Computed values

| Formula | Space group | Case | Functional | Remark | Result |
|---|---|---|---|---|---|
| Co2AlGe | P4/mmm | neutral germanium vacancy, 32-atom supercell, elemental reference states | TM | doubtful: it includes the strain energy of another functional's geometry | formation energy 2.13 eV |
| IrPS | P2_13 | fluorine at the sulfur position | r2SCAN with HSE06 band edges | - | zero phonon line (hole capture at charge 0) 1.97 eV; relaxation energy (hole capture at charge 0) 0.03 eV; emission peak if radiative (hole capture at charge 0) 1.94 eV; emission width at 300 K (hole capture at charge 0) 0.09 eV |
| Lu3AlTe6 | R-3 | - | MACE-MPA-0 (machine-learned potential) | without LO-TO splitting | highest zone-center phonon 181 cm⁻¹ |
| V3Se2Te2 | C2/m | random alloy | r²SCAN | - | mean nearest neighbour distances (V–Se) 2.62 Å; mean nearest neighbour distances (V–Te) 2.77 Å |
| Ba6As2PS | P2_1/c | - | r2SCAN+rVV10 | - | states at the Fermi level per eV per atom of its element (Ba 5d) 0.38; states at the Fermi level per eV per atom of its element (As 4s) 0.012; states at the Fermi level per eV per atom of its element (As 4p) 0.087; states at the Fermi level per eV per atom of its element (P 3p) 0.086; states at the Fermi level per eV per atom of its element (S 3p) 0.045 |
| SrCaLa2Pt8 | C2/m | - | PBEsol | - | density of states within about 0.4 eV of the Fermi level 0.653 states/eV per atom; shear modulus (Hill average) 25.42 GPa; Young's modulus (Hill average) 70.65 GPa; highest zone-centre vibration of the computed cell 203.8 cm⁻¹; energy of mixing from CaLaPt4 and SrLaPt4 in the Immm structure 2.686 meV/atom; Poisson's ratio (Hill average) 0.389 |
| Nd2Zn17 | R-3m | - | r²SCAN | - | interband ε2 (0.5 eV) 78; interband ε2 (0.75 eV) 58; interband ε2 (1 eV) 44; interband ε2 (1.25 eV) 33; interband ε2 (1.5 eV) 30; interband ε2 (2 eV) 30 |
| Eu2MgNpO6 | P-1 | - | r²SCAN | - | spin polarisation at Fermi level -8 % |
| Pm-3m TaIr3 (110)/P-4m2 AlGaAs2 (100) [zincblende (110)] interface | - | - | r2SCAN+rVV10 | this method failed a lab check: work of separation | work of separation 3.61 J/m² |
| Ca4N2HBr | R-3m | - | r²SCAN | - | gap slope with pressure -9.5 meV/GPa; theoretical gap slope with log volume 0.53 eV; theoretical least direct gap slope with log volume 0.53 eV; hydrostatic bulk modulus 56.1 GPa |
| TbPt2CuGa2 | Cmmm | - | r²SCAN | - | bulk modulus 148 GPa |
| L10 FePt | P4/mmm | - | PBEsol | - | lowest optical phonon at the zone centre (negative if imaginary) 167.4 cm⁻¹ |
| CeCuOTe | P2_1/m | - | r2SCAN shifted to the HSE06 gap | - | theoretical onset above band gap 0.21 eV; onset of direct absorption at 10 per μm 3.24 eV; direct absorption at 589 nm 0.00 per μm; efficiency of an ideal solar cell 0.5 μm thick by direct absorption 15.7 % |
| Ti6CN5 | C2/m | - | r²SCAN | - | absorption of a small sphere in water (400 to 700 nm) 33 μm²/μm³; absorption of a small sphere in water (700 to 1350 nm) 3.1 μm²/μm³ |
| Rb2Ag2PaSe4 | C2/m | - | r2SCAN+rVV10 | - | mean Bader basin volume (Rb) 27.8 Å³; mean Bader basin volume (Ag) 20.3 Å³; mean Bader basin volume (Pa) 21.3 Å³; mean Bader basin volume (Se) 33.9 Å³ |
| glassy Hf18.18La18.18O63.64 | - | holes trapped by the film itself, mean across sites | r²SCAN | the same calculation in HSE06 failed its lab check; a learned potential made the glass | transition level above valence band (+2/+1) 0.63 eV; transition level above valence band (+1/0) 0.14 eV; transition level above valence band (+2/0) 0.39 eV |
| (001)-oriented Cs2C14Te3 surface | P-1 | - | r2SCAN+rVV10 | - | work function 3.74 eV |
| Ag2BiInS4 | Pmn2_1 | - | r2SCAN+rVV10 | - | isochoric specific heat at 298 K 0.280 J/(g K) |
| Hf2Pd5Pt5 | C2/m | - | r²SCAN | - | states at the Fermi level per eV per atom of its element (Hf 5d) 0.24; states at the Fermi level per eV per atom of its element (Pd 4d) 0.59; states at the Fermi level per eV per atom of its element (Pt 5d) 0.58 |
| Ag8VS6 | Pmn21 | - | r²SCAN | - | magnetic moment 0.07 μB per atom |
| B substituting for Si at the TiSi(001)/Si(111) interface | - | 1.95 × 10¹⁴ atoms per square centimeter | HSE06 | another sort of site lies lower; a lone dopant may differ; an idealized interface; the same calculation in r2SCAN failed its lab check | electron barrier 0.86 eV; hole barrier 0.29 eV |
| Ba4B2ON4 | Cmce | n-type carriers | HSE06 with spin–orbit coupling | - | Seebeck coefficient at 900 K (doping 1e+18 per cm³) -742 μV/K; Seebeck coefficient at 900 K (doping 1e+19 per cm³) -543 μV/K; Seebeck coefficient at 900 K (doping 1e+20 per cm³) -345 μV/K; Seebeck coefficient at 900 K (doping 1e+21 per cm³) -153 μV/K |
| (110)-oriented PtVO4 surface | I4_1md | 2 O termination above PtV | r²SCAN | - | theoretical gap at face 0.70 eV |
| GeSiSe3 | C2/m | aluminum at the silicon position | r2SCAN+rVV10 with HSE06 band edges | further charges may be stable | unpaired electrons (charge 0) 1; unpaired electrons (charge -1) 0.00 |
| SrMoO3 | P4/mmm | - | r²SCAN | - | Neel temperature 583 K; mean field temperature 766 K; magnon bandwidth 308 meV; fastest magnon speed 110 km/s; slowest magnon speed 52 km/s |
| SrPd5Sb2 | Immm | - | r²SCAN | - | plasma frequency 3.52 eV; rms Fermi velocity 4.20 ×10⁵ m/s; resistivity times mean free path 18.2 ×10⁻¹⁶ Ω m²; lowest plasma frequency 3.25 eV; highest plasma frequency 3.84 eV; resistivity times mean free path along best axis 15.0 ×10⁻¹⁶ Ω m² |
| ZrPdZn | P63/mmc | - | r²SCAN | - | absorption of a small sphere in water (400 to 700 nm) 14 μm²/μm³; absorption of a small sphere in water (700 to 1350 nm) 5.2 μm²/μm³ |
| Ir (001) on a NbSi2 (11−21) substrate | - | - | r2SCAN+rVV10 | this method failed its lab check | work of separation 5.22 J/m²; work of adhesion (at most twice the metal's surface energy) 5.22 J/m²; contact angle 62 degrees |
| SnGeS3 | P21/c | - | r2SCAN+rVV10 | - | formation energy -0.45 eV per atom |
| Rb3LiCe2Se6 | C2/m | - | r2SCAN+rVV10 | - | mean Bader charge (Rb) 0.79 e; mean Bader charge (Li) 0.92 e; mean Bader charge (Ce) 1.87 e; mean Bader charge (Se) -1.17 e |
| O3-KCrS2 | - | for T = 600 K | r²SCAN | - | median speed (heat carriers along the worst direction) 1.9 km/s; median lifetime (heat carriers along the worst direction) 4.5 ps |
| HfSn(BO3)2 | R-3 | - | r²SCAN | - | nearest neighbours (B–O) 1.37 Å; nearest neighbours (Hf–O) 2.08 Å; nearest neighbours (Sn–O) 2.55 Å |